DFT results

When iron selenide (Fe₂Se₃) in C2/m (at 300 K) is calculated with r2SCAN, the median mean free path of heat carriers is 4.9 nm, the median group velocity of heat-carrying phonons is 1.8 km/s and the median phonon lifetime (heat-carrying modes) is 2.7 ps.

We ran r2SCAN+U on thallium manganese fluoride (TlMnF₄) in C2/c (at 300 K) and found that its median mean free path of heat carriers is 1.2 nm, its median group velocity of heat-carrying phonons is 1.4 km/s and its median phonon lifetime (heat-carrying modes) is 0.86 ps.

We ran r2SCAN+rVV10 on BaSrMgAs2 in Cmc21 (at 300 K) and found that its median mean free path of heat carriers is 28 nm, its median group velocity of heat-carrying phonons is 2.0 km/s and its median phonon lifetime (heat-carrying modes) is 13 ps.

When Sn₃(P₂O₇)₂ in P2₁/c (at 600 K) is calculated with r2SCAN, the median mean free path of heat carriers is 9.9 nm, the median group velocity of heat-carrying phonons is 1.9 km/s and the median phonon lifetime (heat-carrying modes) is 4.7 ps.

We ran r2SCAN on orthorhombic Y₃Ge₅ (at 600 K) and found that its median mean free path of heat carriers is 7.4 nm, its median group velocity of heat-carrying phonons is 2.4 km/s and its median phonon lifetime (heat-carrying modes) is 3.1 ps.

When CaGeSe2 in Pmn21 (at 300 K) is calculated with r2SCAN+rVV10, the median mean free path of heat carriers is 3.6 nm, the median group velocity of heat-carrying phonons is 2.0 km/s and the median phonon lifetime (heat-carrying modes) is 1.9 ps.

When NaScCl4 in Pbcn (at 300 K) is calculated with r2SCAN+rVV10, the median mean free path of heat carriers is 7.2 nm, the median group velocity of heat-carrying phonons is 1.6 km/s and the median phonon lifetime (heat-carrying modes) is 4.3 ps.

We ran r2SCAN on Sc₄BCl₆ in Pbam (at 300 K) and found that its median mean free path of heat carriers is 26 nm, its median group velocity of heat-carrying phonons is 2.5 km/s and its median phonon lifetime (heat-carrying modes) is 8.8 ps.

When strontium copper manganese oxide (SrCu₃Mn₄O₁₂) in Im3̄ (at 600 K) is calculated with r2SCAN+U, the median mean free path of heat carriers is 32 nm, the median group velocity of heat-carrying phonons is 4.2 km/s and the median phonon lifetime (heat-carrying modes) is 7.3 ps.

We ran r2SCAN on molybdenum nitride (MoN₂) in P6̄m2 (at 600 K) and found that its median mean free path of heat carriers is 91 nm, its median group velocity of heat-carrying phonons is 5.4 km/s and its median phonon lifetime (heat-carrying modes) is 16 ps.

When barium copper tungsten oxide (Ba₂CuWO₆) in I4/mmm (at 300 K) is calculated with r2SCAN, the median mean free path of heat carriers is 17 nm, the median group velocity of heat-carrying phonons is 2.6 km/s and the median phonon lifetime (heat-carrying modes) is 6.6 ps.

We ran r2SCAN on Zn3Ga2Se6 in R3 (at 300 K) and found that its median mean free path of heat carriers is 130 nm, its median group velocity of heat-carrying phonons is 2.1 km/s and its median phonon lifetime (heat-carrying modes) is 58 ps.

When chalcopyrite-type CuPN₂ (at 600 K) is calculated with r2SCAN, the median mean free path of heat carriers is 100 nm, the median group velocity of heat-carrying phonons is 4.1 km/s and the median phonon lifetime (heat-carrying modes) is 23 ps.

When ScGaAl2S6 in C2/c (at 300 K) is calculated with r2SCAN, the median mean free path of heat carriers is 18 nm, the median group velocity of heat-carrying phonons is 3.5 km/s and the median phonon lifetime (heat-carrying modes) is 4.7 ps.

We ran r2SCAN on LuYO₂(O₂) in Cm (at 300 K) and found that its median mean free path of heat carriers is 56 nm, its median group velocity of heat-carrying phonons is 3.1 km/s and its median phonon lifetime (heat-carrying modes) is 17 ps.

We ran r2SCAN+U on CaNi3(P2O7)2 in P21/c (at 600 K) and found that its median mean free path of heat carriers is 11 nm, its median group velocity of heat-carrying phonons is 3.5 km/s and its median phonon lifetime (heat-carrying modes) is 2.9 ps.